First-principles data

Calculations on C₆H₄N₂O₅ (space group P2₁2₁2₁) with r²SCAN+rVV10 yield a hull distance of 480 meV atom⁻¹, an atomisation energy per atom of 4.97 eV per atom and a D_calc of 1.83 g/cm^3.
Calculations on scheelite-type KTcO₄ with DFT (r2SCAN) yield a hull distance of 0.0 meV atom⁻¹, an atomisation energy per atom of 4.93 eV per atom and a D_calc of 3.31 g/cm^3.
Calculations on PbSc₂S₄ (space group Pnma) with DFT (r2SCAN) yield a hull distance of 0.0 meV atom⁻¹, an atomisation energy per atom of 5.01 eV per atom, a D_calc of 4.65 g/cm^3 and a SOC-corrected formation energy of -1.724 eV per atom. As measured, PbSc2S4 (orthorhombic) has a density of 4.711 g/cm³ (X-ray density).
With r²SCAN+rVV10, we obtain for NaCl·2H2O (space group P21/c) a hull distance of 6 meV atom⁻¹, an atomisation energy per atom of 3.52 eV per atom and a D_calc of 1.72 g/cm^3. Measurements on it find a density of 1.654 g/cm³ (hydrohalite, X-ray density).
With r²SCAN+U, we obtain for K₂NaPuO₅ (space group Immm) a hull distance of 80 meV atom⁻¹ and a D_calc of 4.55 g/cm^3.
With DFT (r2SCAN), we obtain for K4Mo2O6S2·3H2O (space group C2/c) a hull distance of 0.0 meV atom⁻¹, an atomisation energy per atom of 4.24 eV per atom and a D_calc of 2.48 g/cm^3.
Calculations on SbSiTe3 (space group R-3) with r²SCAN+rVV10 yield a hull distance of 0.0 meV atom⁻¹, an atomisation energy per atom of 3.16 eV per atom, a D_calc of 5.46 g/cm^3 and a SOC-corrected formation energy of -0.129 eV per atom.
Calculations on ordered Cs₁.₅K₀.₅PoO₃ (space group P3̄m1) with r²SCAN+rVV10 yield a hull distance of 22 meV atom⁻¹, an atomisation energy per atom of 3.57 eV per atom, a D_calc of 5.32 g/cm^3 and a SOC-corrected formation energy of -1.388 eV per atom.
Calculations on In₂TiCl₅ (space group Cm) with r²SCAN+U+rVV10 yield a hull distance of 70 meV atom⁻¹ and a D_calc of 3.07 g/cm^3.
Calculations on CuTaO₃F (space group P1̄) with r²SCAN+U yield a hull distance of 36 meV atom⁻¹, a D_calc of 6.90 g/cm^3 and a SOC-corrected formation energy of -2.474 eV per atom.
Calculations on Bi₅Al₃Cl₁₂ (space group R3̄c) with r²SCAN+rVV10 yield a hull distance of 16 meV atom⁻¹, an atomisation energy per atom of 3.33 eV per atom, a D_calc of 4.33 g/cm^3 and a SOC-corrected formation energy of -1.353 eV per atom.
Calculations on SrPd₂F₆ (space group C2/m) with r²SCAN+rVV10 yield a hull distance of 137 meV atom⁻¹, an atomisation energy per atom of 4.04 eV per atom and a D_calc of 4.90 g/cm^3.
Calculations on YIn₃Se₆ (space group P2₁/m) with r²SCAN+rVV10 yield a hull distance of 26 meV atom⁻¹, an atomisation energy per atom of 3.88 eV per atom and a D_calc of 6.11 g/cm^3.
With r²SCAN+rVV10, we obtain for K3CeY3Se8 (space group R-3m) a hull distance of 33 meV atom⁻¹, an atomisation energy per atom of 4.78 eV per atom and a D_calc of 4.20 g/cm^3.
Calculations on TeSe₂ (space group P1) with r²SCAN+rVV10 yield a hull distance of 21 meV atom⁻¹, an atomisation energy per atom of 2.63 eV per atom, a D_calc of 5.43 g/cm^3 and a SOC-corrected formation energy of 0.008 eV per atom.
Calculations on Cs2Li2HfPo4 (space group C222) with r²SCAN+rVV10 yield a hull distance of 0.0 meV atom⁻¹, an atomisation energy per atom of 3.36 eV per atom, a D_calc of 6.10 g/cm^3 and a SOC-corrected formation energy of -0.919 eV per atom.
With r²SCAN+rVV10, we obtain for PuICl₆ (space group C2/m) a hull distance of 173 meV atom⁻¹, an atomisation energy per atom of 2.92 eV per atom, a D_calc of 3.39 g/cm^3 and a SOC-corrected formation energy of -1.330 eV per atom.
With r²SCAN+U, we obtain for KPuO₂ (space group R3̄m) a hull distance of 0.0 meV atom⁻¹ and a D_calc of 7.48 g/cm^3.
With r²SCAN+rVV10, we obtain for Na₃ErBr₆ (space group C2) (remark: 4f levels left out) a hull distance of 3 meV atom⁻¹ and a D_calc of 4.00 g/cm^3.
With DFT (r2SCAN), we obtain for Y₂W₂O₉ (space group P2₁/c) a hull distance of 14 meV atom⁻¹, an atomisation energy per atom of 6.84 eV per atom, a D_calc of 7.27 g/cm^3 and a SOC-corrected formation energy of -3.001 eV per atom.
With r²SCAN+rVV10, we obtain for Cs₂CuCdBr₆ (space group I4/mmm) a hull distance of 27 meV atom⁻¹, an atomisation energy per atom of 2.87 eV per atom and a D_calc of 4.87 g/cm^3.
Calculations on Fe2Ti3W(PO4)6 (space group P1) with r²SCAN+U yield a hull distance of 22 meV atom⁻¹ and a D_calc of 3.73 g/cm^3.
With DFT (r2SCAN), we obtain for Fr₃Pb₂F₇ (space group I4/mmm) a hull distance of 1 meV atom⁻¹, a D_calc of 6.88 g/cm^3 and a SOC-corrected formation energy of -2.630 eV per atom.
Calculations on BaAs₂Te₂Se₆ (space group P1̄) with r²SCAN+rVV10 yield a hull distance of 110 meV atom⁻¹, an atomisation energy per atom of 3.12 eV per atom, a D_calc of 5.06 g/cm^3 and a SOC-corrected formation energy of -0.425 eV per atom.